Simulation summary

formula & space group & method & remark & harmonic mean of the directional hole effective masses [m0] \\
\hline
As$_2$SeOBr$_2$ & Pm & GGA-PBEsol & - & 0.998 \\
potassium barium iridium oxide (K$_2$BaIrO$_4$) & I$\bar{4}$m2 & GGA-PBEsol & doubtful & 3.399 \\